Simulation summary

Task: estimate the PBEsol+DMFT result for Mg<sub>3</sub>Pt<sub>6</sub>CoNi<sub>2</sub> in C2/m, #12.
Answer: long-time d-shell moment in the paramagnet (maximum over sites) 1.757 Bohr magnetons and largest instantaneous d-shell moment m<sub>inst</sub> 1.955 Bohr magnetons